Computed values

compound	space group	method	result
Y$_7$CdGa$_{16}$	Amm2, No. 38	r2SCAN	cell volume 1003 Å³; number of atoms in the cell 48
Ag2CdGeSe2Te2	Fmm2	r2SCAN	unit cell volume 936.9 Å³; number of formula units Z 4; volume per atom 29.28 Å³
Cd$_3$Zn$_2$S$_3$Te$_2$	I-4m2, No. 119	Stillinger-Weber (force field)	volume of the unit cell 522.1 Å³; number of formula units Z 2
Li$_2$AgO$_2$	Immm, No. 71	r2SCAN	unit-cell volume 110.6 Å³; number of atoms in the cell 10
LaOs$_2$Si$_2$	I4/mmm, No. 139	HSE06	volume of the conventional unit cell 177.7 Å³; number of formula units Z 2
bixbyite Y$_2$O$_3$	-	PET-MAD-S 1.6 (machine-learned potential)	unit cell volume 1197 Å³; number of atoms in the cell 80
In$_3$Ga$_2$As$_3$Sb$_2$	Imm2, No. 44	MACE-MPA-0 (machine-learned potential)	volume of the unit cell 594.2 Å³; number of atoms in the cell 20
ZnTe	P6$_3$/mmc, No. 194	LDA	cell volume 108.9 Å³; number of atoms in the cell 4
TbYNi4	F-43m	PET-OMat-S (machine-learned potential)	volume of the conventional unit cell (24 atoms) 367.5 Å³; volume per atom 15.31 Å³
Ag4Zn2SnSiO8	P1	PBEsol	volume of the unit cell 218.3 Å³; number of formula units Z 1
Hf6Co7Al16	Fm-3m	r2SCAN	volume of the conventional unit cell (116 atoms) 1695 Å³; volume per atom 14.61 Å³
NbBSe	R-3m, No. 166	rVV10	unit-cell volume (hexagonal axes) 278.3 Å³; number of formula units Z 6
NaScF$_4$	R-3m, No. 166	SevenNet-0 (machine-learned potential)	volume of the conventional unit cell (hexagonal axes, 18 atoms) 228.6 Å³; volume per atom 12.70 Å³
NiAl$_6$TiO$_{12}$	R3, No. 146	r2SCAN	unit-cell volume (hexagonal axes, Z = 3) 531.6 Å³; volume per atom 8.860 Å³
CoNi$_2$	I4/mmm, No. 139	PBEsol	cell volume 62.34 Å³; number of formula units Z 2
B2 VRu	Pm-3m	PET-OMat-S (machine-learned potential)	unit-cell volume (Z = 1) 27.16 Å³; volume per atom 13.58 Å³
NbW$_2$B$_6$	R-3m, No. 166	PBEsol	volume of the conventional unit cell (hexagonal axes) 238.3 Å³; number of formula units Z 3
GdBiCuO$_4$	I4mm, No. 107	r2SCAN+U+rVV10	unit cell volume 186.8 Å³; number of formula units Z 2
NaNi3O6	C2/m	r2SCAN	cell volume V (20 atoms) 229.2 Å³
Eu$_2$Co$_3$RuSi$_4$	C222, No. 21	r2SCAN	unit-cell volume (Z = 2) 316.4 Å³
CdZnSSe	R3m, No. 160	Stillinger-Weber (force field)	cell volume (hexagonal axes) 565.9 Å³; number of formula units Z 6
Be$_4$B$_6$O$_{13}$	I-43m, No. 217	r2SCANh	cell volume (Z = 2) 336.7 Å³; volume per atom 7.320 Å³
CaIrIn$_5$	P4/mmm, No. 123	r2SCAN	conventional cell volume 163.4 Å³; number of formula units Z 1
Ag2Au	C2/m	r2SCAN	cell volume V 208.7 Å³; number of atoms in the cell 12